Li₃Ca₂IrO₆ in C2/m, monoclinic; r2SCAN; unit cell volume 269.0 Å³; number of formula units Z 2; volume per atom 11.21 Å³
Nb2MoAu2 in I4/mmm; HSE06; unit cell volume (Z = 2) 169.6 Å³
MgScGa₆ in P4/mmm, tetragonal; optB86b-vdW; unit cell volume 140.0 Å³; number of formula units Z 1; volume per atom 17.49 Å³
Cs₂Na₂OIBr in I4mm, tetragonal; PBEsol; unit cell volume (Z = 2) 446.4 Å³
SnIn2Se2Te2 in R3m; r²SCAN+rVV10; unit cell volume (hexagonal axes, Z = 3) 596.5 Å³
Cs₂AgVS₄ in Fddd, orthorhombic; RPBE; unit cell volume (64 atoms) 2313 Å³
RbSrBi in P4/nmm, tetragonal; PET-OMat-S (machine-learned potential); unit cell volume 295.0 Å³; number of atoms in the cell 6
SrIr2As2 in I4/mmm; PET-MAD-S 1.6 (machine-learned potential); unit cell volume 201.7 Å³; number of atoms in the cell 10
HfVZn₂ in Imm2, orthorhombic; r2SCAN; unit cell volume 626.8 Å³; number of formula units Z 10; volume per atom 15.67 Å³
YPdGeSi in Cmcm, orthorhombic; r2SCAN; unit cell volume 298.4 Å³; number of formula units Z 4
Ga₂O₃ in P-3m1, trigonal; r²SCAN+rVV10; unit cell volume (Z = 3) 162.2 Å³; volume per atom 10.81 Å³
AlIr2O6 in C2/m; r2SCAN; unit cell volume 361.8 Å³; number of formula units Z 4
Zn₂Sn₂Bi₃As in C2, monoclinic; HSEsol+SOC; unit cell volume (Z = 2) 500.8 Å³; volume per atom 31.30 Å³
Fe₂VO₄ in R3m, rhombohedral; r²SCAN+U; unit cell volume (hexagonal axes) 454.0 Å³; number of atoms in the cell 42
β-CuCl; PBE; unit cell volume 79.86 Å³; number of atoms in the cell 4
Zr₄IrAu in F-43m, cubic; r2SCAN; unit cell volume (96 atoms) 2009 Å³
In₆W₄Se₁₇ in P3, trigonal; vdW-DF3-opt2; unit cell volume (27 atoms) 674.7 Å³
Zn₂Sn₂AsP₃ in C2, monoclinic; r2SCAN; unit cell volume 371.8 Å³; number of formula units Z 2; volume per atom 23.24 Å³
Zr₂Ru₃NiSi₃ in Amm2, orthorhombic; PET-OMat-S (machine-learned potential); unit cell volume 269.3 Å³; number of atoms in the cell 18; volume per atom 14.96 Å³
CsSnAs in P63mc; PBEsol; unit cell volume 209.6 Å³; number of atoms in the cell 6
Sn₂ZnS₃ in P-3m1, trigonal; PET-OMAD-S (machine-learned potential); unit cell volume 124.2 Å³; number of atoms in the cell 6
Chevrel-phase Mo₃S₄; r²SCAN+rVV10; unit cell volume (hexagonal axes, Z = 6) 796.7 Å³
YZnIn in C2/m, monoclinic; PET-MAD-S 1.6 (machine-learned potential); unit cell volume (12 atoms) 267.9 Å³
Ag₁₆Al₈B₈OS₃₁ in P1, triclinic; B3LYP; unit cell volume 1242 Å³; number of atoms in the cell 64; volume per atom 19.40 Å³